HSE06 run on tetragonal SSb₄SeSr₈ (space group I4̄, No. 82), carriers: both finished: HSE06 hole complexity factor = 0.8, assured p-type complexity factor at the HSE06 level = 0.8, minimum vertical separation between the two highest valence bands near the VBM (HSE06) = 0.15 eV, larger of the electron and hole density-of-states effective masses (HSE06) = 0.40 m_0
HSE06 run on orthorhombic Dy₂S₂Te (space group Immm, No. 71) (remark: without spin-orbit coupling) finished: HSE06 hole complexity factor = 1.6, mh* in the lightest direction (HSE06) = 0.24 m_0, HSE06-calculated hole mass mh along the highest-mass direction = 1.74 m_0, minimum vertical separation between the two highest valence bands near the VBM (HSE06) = 0.18 eV, assured p-type complexity factor at the HSE06 level = 1.6, assured DOS mass md* for holes from HSE06 = 0.57 m_0